Calculated properties

With r2SCAN+rVV10, we obtain for Hg₂OS (space group P1) a calculated density of 9.11 g/cm³, a ΔE vs. competing phases of 15 meV atom⁻¹, a cohesion energy of 2.40 eV/atom and an electronic DOS g(EF) of 0.07 per eV per atom.
Calculations on rutile TiO2 (space group P42/mnm) with DFT-r2SCAN yield a calculated density of 4.25 g/cm³, a ΔE vs. competing phases of 14 meV atom⁻¹ and a cohesion energy of 6.77 eV/atom. Experiment gives TiO2 (P42/mnm) a density of 4.17 g/cm³ (rutile, given as specific gravity) and a cohesive energy of 6.6 eV per atom (rutile).
Calculations on CoAl₆Sn₂ (space group P6̄2m) with DFT-PBEsol yield a calculated density of 4.69 g/cm³, a ΔE vs. competing phases of 94 meV atom⁻¹ and an electronic DOS g(EF) of 0.30 per eV per atom.
With DFT-PBEsol, we obtain for Eu₂FeH₆ (space group Fm3̄m) (ε_biax = +1% in the (001) plane) a calculated density of 6.630 g/cm³, an average nearest-neighbor distance ⟨dNN⟩ of 1.819 Å, a shortest center-to-vertex distance in the Fe coordination polyhedron of 1.615 Å, a distance from iron to the furthest atom in its first coordination sphere of 1.616 Å and a relative change in the (001) interplanar spacing of -0.559 %.
With a learned potential, we obtain for amorphous Si60Al40 oxide a mass density (ρ) of 2.384 g/cm³, a number density of atoms of 71.230 atoms/nm³ and an average cation coordination of 4.099.
With r2SCAN+rVV10, we obtain for ZnIn₂As₂I₂ (space group Pmn2₁) a calculated density of 5.22 g/cm³, a ΔE vs. competing phases of 67 meV atom⁻¹ and a cohesion energy of 2.71 eV/atom.
With DFT-r2SCAN, we obtain for MgLaCu₂Ge₂ (space group P3̄m1) a calculated density of 6.526 g/cm³, an average nearest-neighbor distance ⟨dNN⟩ of 2.623 Å, a lattice constant a of 4.220 Å, a c lattice constant of 7.187 Å and a Cu-site bond length averaged over the 7 nearest neighbours of 2.630 Å.
Calculations on Lu₂S₃ (space group C2/m) with r2SCAN+D4 yield a calculated density of 6.21 g/cm³ and a ΔE vs. competing phases of 58 meV atom⁻¹. Experiment gives Lu2S3 (rhombohedral, R-3c) a density of 6.26 g/cm³ (298 K).
With DFT-r2SCAN, we obtain for SrNi₂Ga₅ (space group Immm) a calculated density of 6.70 g/cm³, a ΔE vs. competing phases of 29 meV atom⁻¹, a cohesion energy of 3.63 eV/atom and an electronic DOS g(EF) of 0.26 per eV per atom.
Calculations on Ga2TaO3 (space group Cmcm) with DFT-r2SCAN yield a calculated density of 6.27 g/cm³, a ΔE vs. competing phases of 178 meV atom⁻¹, a cohesion energy of 5.61 eV/atom and an electronic DOS g(EF) of 0.17 per eV per atom.
With r2SCAN+rVV10, we obtain for Ag₂Te₃ (space group Fdd2) a calculated density of 7.53 g/cm³.
Calculations on CaLaPdAg (space group F4̄3m) with DFT-r2SCAN yield a calculated density of 6.609 g/cm³, an average nearest-neighbor distance ⟨dNN⟩ of 3.178 Å, a lattice constant a of 7.339 Å and an Ag-site bond length averaged over the 8 nearest neighbours of 3.178 Å.